At the r2SCAN+U level, MgMo2O7 (R-3m) shows a cell volume (hexagonal axes) of 626.4 Å³, a number of atoms in the cell of 30 and a volume per atom of 20.88 Å³. At the HSE06+D3 level, AlInSe3 (R3m) shows a unit cell volume (hexagonal axes) of 374.1 Å³ and a number of atoms in the cell of 15. According to r2SCAN, Li2MgSb (F-43m) has a unit-cell volume (16 atoms) of 329.3 Å³. At the r2SCAN level, La3GeN2 (I4/mmm) shows a volume of the unit cell of 287.7 Å³ and a number of atoms in the cell of 12. At the r2SCAN level, Ce3Nb2Si3 (P63/mcm) shows a cell volume of 326.1 Å³ and a number of formula units Z of 2. According to r2SCAN+U, Li7Co4O12 (C2) has a unit-cell volume of 380.4 Å³ and a number of atoms in the cell of 46. According to rSCAN, GeSi5 (Cmc21) has a unit cell volume of 527.7 Å³ and a number of atoms in the cell of 24. At the PBE level, rock-salt AgCl shows a unit cell volume (8 atoms) of 176.1 Å³.